{"compound": "tetragonal Mg4 Nb1 Rh5", "space_group": "No. 123", "method": "DFT (r2SCAN)", "V_zz at the Nb nucleus [×10²¹ V/m²]": 3.75, "quadrupole asymmetry parameter for niobium": 0.00, "abs(C_Q) for Nb [MHz]": 29.0, "highest NQR transition frequency for Nb [MHz]": 4.84}
{"compound": "orthorhombic Ce3 Cu4 Sn4", "space_group": "No. 71", "method": "DFT (r2SCAN)", "total magnetic moment per atom [μB per atom]": 0.00}
{"compound": "orthorhombic Al3 La1 O7 Sr1", "space_group": "No. 35", "method": "DFT (r2SCAN)", "root-mean-square displacement of aluminum atoms along a at 298 K [Å]": 0.068, "Al rms displacement from equilibrium along b, ⟨u_b²⟩^(1/2), at 298 K [Å]": 0.067, "square root of the c-axis mean-square displacement (MSD) of Al at 298 K [Å]": 0.068, "root-mean-square displacement of oxygen atoms along a at 298 K [Å]": 0.093, "O rms displacement from equilibrium along b, ⟨u_b²⟩^(1/2), at 298 K [Å]": 0.091, "square root of the c-axis mean-square displacement (MSD) of O at 298 K [Å]": 0.081}
{"compound": "orthorhombic Hg1 Te2 Zn1", "space_group": "No. 33", "method": "r2SCAN+rVV10 shifted to the HSE06 gap", "calculated E_onset − E_g [eV]": 0.07, "direct absorption edge (α = 10 μm⁻¹) [eV]": 2.52, "direct optical absorption coefficient α at λ = 589 nm [per μm]": 6.6, "ideal solar conversion efficiency of a 0.5 micron thick PV cell without phonon-assisted absorption [%]": 30.3}
{"compound": "tetragonal Al12 Ga3 Zn1", "space_group": "No. 123", "method": "DFT (r2SCAN)", "bare intraband plasma frequency ħω_p [eV]": 11.06, "minimum unscreened plasma energy over polarizations [eV]": 10.87, "lowest bulk plasmon energy [eV]": 15.32, "plasmonic figure of merit −ε′/ε″ at 633 nm": 1.8, "solar-weighted absorptance of an optically thick sample [%]": 9, "luminous transmittance T_lum for a 10 nm thin film [%]": 7}
{"compound": "Ba2InIrO6", "space_group": "C2/m", "system": "(001) surface, ending in half a plane of In over O, from the bulk band edges", "method": "hybrid DFT (HSE06)", "surface ionisation energy [eV]": 4.95}
{"compound": "spinel CoCr2O4", "lab value": "formation enthalpy = -1437.5 kJ/mol (298.15 K)", "method": "r2SCAN+U", "enthalpy of formation [eV per atom]": -2.13}
{"compound": "Mg2Ir3PtGe4", "space_group": "P-4m2", "method": "DFT (r2SCAN)", "reflectance at 450 nm [%]": 54, "reflectance at 550 nm [%]": 55, "reflectance at 633 nm [%]": 52, "reflectance at 650 nm [%]": 52}
{"compound": "monoclinic Ce1 In3 Te6 Y2", "space_group": "No. 12", "method": "r2SCAN+rVV10", "cell volume per atom [Å^3/atom]": 34.1}
{"compound": "AuI(001) (P42/ncm) contacted by PrH2(110) (Fm-3m)", "method": "r2SCAN+rVV10 with HSE06 band edges", "remark": "this method failed a lab check: a barrier's change between two metals on one substrate; 4f levels left out", "n-type Schottky barrier height [eV]": 2.08, "p-type Schottky barrier height [eV]": 0.02}
{"compound": "rhombohedral At5 Br3 K8", "space_group": "No. 166", "system": "antisite At on the Br sublattice, in the growth that favours it most", "method": "r2SCAN+rVV10 with HSE06 band edges", "formation energy (charge 0, Fermi level at VBM) [eV]": -0.01}
{"compound": "tetragonal Fe7 Zn1", "space_group": "No. 123", "method": "DFT (r2SCAN)", "bulk elastic modulus [GPa]": 160}
{"compound": "monoclinic Cu1 La2 Se4", "space_group": "No. 11", "method": "r2SCAN+rVV10", "mean Bader basin volume V_Bader of La [Å³]": 21.3, "mean Bader basin volume V_Bader of Cu [Å³]": 13.4, "mean Bader basin volume V_Bader of Se [Å³]": 29.0}
{"compound": "triclinic La6 O12 Sn1", "space_group": "No. 2", "method": "DFT (r2SCAN)", "shear modulus μ [GPa]": 50.7, "Young modulus [GPa]": 134, "Poisson ratio": 0.32, "mass per unit volume [g/cc]": 6.13, "bulk modulus (K) [GPa]": 127, "universal anisotropy index A^U": 0.26}
{"compound": "trigonal As2 Sn2 Te5", "space_group": "No. 156", "system": "P3m1 order with 36% unlike pairs", "method": "r2SCAN+rVV10", "electronic density of states near the Fermi level (within about 0.4 eV) [states/eV per atom]": 0.178, "energy per atom referenced to the P-3m1-ordered phase with 29% unlike pairs [meV atom⁻¹]": -5.329}
{"compound": "Sr3Sn2O7", "space_group": "Cmcm", "method": "GW (G₀W₀@r2SCAN)", "calculated band gap E_g [eV]": 4.70}
{"compound": "Ca2FePdO6", "space_group": "C2/m", "method": "r2SCAN+U", "DOS at E_F [per eV per atom]": 0.38}
{"compound": "monoclinic Al6 B4 Cu2 O17", "space_group": "No. 8", "method": "hybrid DFT (HSE06)", "calculated band gap E_g [eV]": 4.13}
{"compound": "monoclinic Na2 Pa1 S6 Sc2", "space_group": "No. 12", "method": "DFT (r2SCAN)", "abs(m_spin) on Pa (SOC) [μ_B]": 0.78, "net spin moment μ_S from a spin-orbit calculation [μB per formula unit]": 0.93}
{"compound": "wurtzite AlN", "space_group": "P63mc", "system": "Hf on Al's site next to a vacancy of N", "method": "PBE0", "E_b for Hf_Al⁺¹ + V_N⁺² ⇌ (Hf_Al–V_N)⁺³ (positive if bound) [eV]": -0.83, "E_b for Hf_Al⁺¹ + V_N⁺¹ ⇌ (Hf_Al–V_N)⁺² (positive if bound) [eV]": -0.36, "E_b for Hf_Al⁺¹ + V_N⁰ ⇌ (Hf_Al–V_N)⁺¹ (positive if bound) [eV]": 1.06, "E_b for Hf_Al⁺¹ + V_N⁻¹ ⇌ (Hf_Al–V_N)⁰ (positive if bound) [eV]": 2.51, "E_b for Hf_Al⁰ + V_N⁻¹ ⇌ (Hf_Al–V_N)⁻¹ (positive if bound) [eV]": 3.16, "E_b for Hf_Al⁰ + V_N⁻² ⇌ (Hf_Al–V_N)⁻² (positive if bound) [eV]": 3.69}
{"compound": "PtCo3Ga4", "space_group": "R3", "system": "spins ferromagnetic", "method": "DFT-PBEsol", "electronic density of states near the Fermi level (within about 0.4 eV) [states/eV per atom]": 0.845, "spin polarization ratio near the Fermi energy [%]": -16.64, "largest on-site spin moment [μ_B]": 0.370}
{"compound": "cubic Mo1 Nb1 Ta1 W1", "space_group": "No. 215", "lab value": "Mo1 Nb1 Ta1 W1 (bcc, Im-3m): density = 13.75 g/cm³ (as-cast, near-equiatomic)", "method": "DFT (r2SCAN)", "mass per unit volume [g/cc]": 13.74, "average nearest-neighbor distance ⟨d_NN⟩ [Å]": 2.787, "unit cell dimension a [Å]": 6.444}
{"compound": "ZrSi2-type HfGe2", "method": "DFT (r2SCAN)", "lowest ω_opt(Γ) (< 0 if imaginary) [cm^-1]": 77.56}
{"compound": "triclinic Ca4 N4 Ti1", "space_group": "No. 2", "method": "hybrid DFT (HSE06)", "calculated band gap E_g [eV]": 2.48}